Q: What does PET-OMat-S (machine-learned potential) give for GeSi₂N₄ (#11)?
A: The cell volume V (Z = 2) is 158.0 Å³.

Task: estimate the r2SCAN+rVV10 result for RbTlLaYSe₄ (#10).
Answer: conventional cell volume 247.3 Å³ and number of atoms in the cell 8

Task: estimate the r2SCAN+rVV10 result for Na₅(CN₂)₂(N₃) (#2).
Answer: unit cell volume 208.9 Å³ and number of atoms in the cell 14

Q: What does HISS give for Ge₃Si₂C₃ (#42)?
A: The cell volume V is 418.5 Å³ and the number of formula units Z is 4.

Task: estimate the DFT (PBEsol) result for Cu₄AsTe₃ (#42).
Answer: volume of the conventional unit cell (64 atoms) 1316 Å³ and volume per atom 20.56 Å³

Task: estimate the PET-MAD-S 1.6+D3(BJ) (machine-learned potential) result for Cs₂AgAlF₆ (#225).
Answer: cell volume 646.1 Å³ and number of atoms in the cell 40

Q: What does DFT (PBEsol) give for BeHg₄Se₅ (#82)?
A: The unit-cell volume is 519.0 Å³ and the number of formula units Z is 2.

Q: What does DFT (PBEsol) give for ordered BaAgAs₀.₅P₀.₅ (#187)?
A: The volume of the unit cell (6 atoms) is 155.3 Å³.

Q: What does r2SCAN+D3(BJ) give for InGaCl₆ (#5)?
A: The volume of the conventional unit cell is 394.7 Å³ and the number of formula units Z is 2.

Q: What does r2SCAN+rVV10 give for Sr₂CuIrIn₄ (#38)?
A: The unit cell volume (16 atoms) is 380.7 Å³.

Task: estimate the PET-MAD-S 1.6 (machine-learned potential) result for Ra2ZnTeO6 (Fm-3m).
Answer: volume of the conventional unit cell (Z = 4) 570.5 Å³

Task: estimate the GFN1-xTB (tight binding) result for wurtzite GaAs.
Answer: volume of the unit cell 96.32 Å³, number of atoms in the cell 4 and volume per atom 24.08 Å³